First-principles data

AuBiSb (P2_13) by r2SCAN+rVV10 → abs(C_Q) for Sb 52.2 MHz, max. NQR freq. (Sb) 15.7 MHz
Sr3Zn2As4 (C2/m), (20-1) face by r2SCAN → workfunction 2.3 eV
Bi2OSe2 (Cmc2_1) by LDA (remark: doubtful: it includes the strain energy of another functional's geometry) → enthalpy of formation -0.7 eV/atom
CaLuAuTe3 (P21/m) by r2SCAN+rVV10 → cell volume per atom 28 Å³/atom
monoclinic ZrO2 (P2_1/c), gap: HSE06, wavelength: 589, thickness: 500 by r2SCAN with independent particles and HSE06's gap, where absorption reaches 1 per μm (remark: by direct transitions alone, 0.06 eV above the indirect gap) → photon energy at which the absorption coefficient reaches 1 μm⁻¹ 5.34 eV
KTlAgBr6 (C2) by r2SCAN+rVV10 → E_above_hull 45 meV/atom, cohesive energy of the solid 2.48 eV/atom, crystallographic density D_x 4.61 g/cm³, ΔH_f (incl. SOC) -0.765 eV/atom
Zn2LaInSi (I4mm) by PBEsol → out-of-plane (c-axis) ρλ product 31.52 10⁻¹⁶ Ω m², elastic stiffness c11 122.1 GPa, elastic stiffness c12 47.59 GPa, elastic stiffness c13 66.14 GPa, elastic stiffness c33 114.4 GPa, elastic stiffness c44 -36.94 GPa
amorphous (TiO2)0.864(La2O3)0.136 by r2SCAN+rVV10 (remark: a learned potential made the glass) → glass-limit thermal conductivity at 300 K from Cahill's formula 1.0 W/(m K), high-temperature k_min from the Cahill model 1.2 W/(m K), longitudinal sound velocity 5.62 km/s, transverse sound velocity 2.92 km/s
HfSe3 (P2_1/m), (001) face, 2 Se termination above Hf, from the bulk band edges by r2SCAN+rVV10 → surface ionization potential (IP) 5.6 eV
Ba3Fe2O6 (I4/mmm) by r2SCAN+U → cell volume per atom 16 Å³/atom
Heusler ScCu2In (Fm-3m) by r2SCAN → ε_2^inter(0.5 eV) 21, ε_2^inter(0.75 eV) 13, ε_2^inter(1 eV) 12, ε_2^inter(1.25 eV) 25, ε_2^inter(1.5 eV) 24, ε_2^inter(2 eV) 15
Bi2SnS4 (Pnma) by r2SCAN+rVV10 → bulk modulus divided by modulus of rigidity 1.67, longitudinal sound velocity 3.22 km/s, speed of sound (transverse waves) 1.86 km/s, mean acoustic wave velocity 2.06 km/s, Θ_D 211 K, minimum lattice contribution to the thermal conductivity 0.45 W/(m K)